Simulation summary

Task: estimate the r2SCAN meta-GGA result for Pd2PtCu [Cmmm].
Answer: net magnetic moment 0.00 μB/atom

Q: What does r2SCAN meta-GGA give for triberyllium diphosphide [No. 206]?
A: The net magnetic moment is 0.00 μB/atom.

Q: What does r²SCAN+rVV10 give for SnAs<sub>2</sub>Se<sub>4</sub> [No. 166]?
A: The net magnetic moment is 0.00 μB/atom.

Q: What does r2SCAN meta-GGA give for sodium phosphanide [No. 136]?
A: The net magnetic moment is 0.00 μB/atom.

Task: estimate the r²SCAN+rVV10 result for CaBi<sub>2</sub>HgO<sub>4</sub> [No. 123].
Answer: net magnetic moment 0.00 μB/atom

Task: estimate the r²SCAN+U result for Sr<sub>2</sub>BiCoO<sub>6</sub> [No. 14].
Answer: net magnetic moment 0.00 μB/atom

Q: What does r²SCAN+rVV10 give for caesium dibromochloride [No. 160]?
A: The net magnetic moment is 0.00 μB/atom.

Task: estimate the r2SCAN meta-GGA result for ScBrO<sub>2</sub> [No. 166].
Answer: net magnetic moment 0.00 μB/atom

Q: What does HSE06 hybrid DFT give for Cs<sub>2</sub>Ta<sub>3</sub>ReO<sub>12</sub> [No. 160]?
A: The net magnetic moment is 0.00 μB/atom.

Task: estimate the DFT (PBE) result for DyAl3(BO3)4 [R32] (remark: 4f moments left out).
Answer: net magnetic moment 0.00 μB/atom

Task: estimate the r2SCAN meta-GGA result for Sc<sub>4</sub>N<sub>3</sub>S [No. 194].
Answer: net magnetic moment 0.00 μB/atom

Q: What does DFT (PBE) give for NaAcCl4 [I41/a]?
A: The net magnetic moment is 0.00 μB/atom.

Q: What does r²SCAN+rVV10 give for Na<sub>2</sub>LiNbS<sub>4</sub> [No. 82]?
A: The net magnetic moment is 0.00 μB/atom.

Task: estimate the DFT (PBE) result for Sc2TiB5 [Cmcm].
Answer: net magnetic moment 0.00 μB/atom

Task: estimate the DFT (PBE) result for NpPd2Si2 [I4/mmm].
Answer: net magnetic moment 0.00 μB/atom

Q: What does r²SCAN+rVV10 give for CsMnVSe3 [Cmcm]?
A: The net magnetic moment is 0.00 μB/atom.

Q: What does r2SCAN meta-GGA give for Mg2CuSb2 [I-42d]?
A: The net magnetic moment is 0.00 μB/atom.

Task: estimate the HSE06 hybrid DFT result for calcium zirconium hexafluoride [No. 63].
Answer: net magnetic moment 0.00 μB/atom

Task: estimate the r2SCAN meta-GGA result for LaFe<sub>2</sub>Ni<sub>3</sub> [No. 65].
Answer: net magnetic moment 1.07 μB/atom

Q: What does DFT (PBE) give for Y<sub>2</sub>ScP<sub>3</sub> [No. 164]?
A: The net magnetic moment is 0.00 μB/atom.

Task: estimate the r2SCAN meta-GGA result for CsLuMo<sub>2</sub>O<sub>8</sub> [No. 164].
Answer: net magnetic moment 0.00 μB/atom

Q: What does r²SCAN+rVV10 give for NaBaP [No. 129]?
A: The net magnetic moment is 0.00 μB/atom.

Q: What does DFT (PBE) give for palladinite (palladous oxide)?
A: The net magnetic moment is 0.00 μB/atom.

Q: What does rev-vdW-DF2 give for AgTaS<sub>3</sub> [No. 63]?
A: The net magnetic moment is 0.00 μB/atom.

Q: What does r2SCAN meta-GGA give for KInSiTe<sub>4</sub> [No. 82]?
A: The net magnetic moment is 0.00 μB/atom.

Q: What does HSE06 hybrid DFT give for LiBe(CO<sub>3</sub>)F [No. 9]?
A: The net magnetic moment is 0.00 μB/atom.

Task: estimate the r2SCAN meta-GGA result for LuAg4In [F-43m].
Answer: net magnetic moment 0.00 μB/atom

Task: estimate the r2SCAN meta-GGA result for Ba<sub>2</sub>CuSe [No. 156].
Answer: net magnetic moment 0.00 μB/atom

Task: estimate the HSEsol result for KCuCd<sub>3</sub>S<sub>4</sub> [No. 160].
Answer: net magnetic moment 0.00 μB/atom

Q: What does r2SCAN meta-GGA give for BaTb<sub>2</sub>O<sub>4</sub> [No. 62] (remark: 4f moments left out)?
A: The net magnetic moment is 0.00 μB/atom.

Q: What does r2SCAN meta-GGA give for AgGaSiSe<sub>4</sub> [No. 1]?
A: The net magnetic moment is 0.00 μB/atom.

Task: estimate the r2SCAN meta-GGA result for La<sub>5</sub>Ru<sub>2</sub> [No. 15].
Answer: net magnetic moment 0.00 μB/atom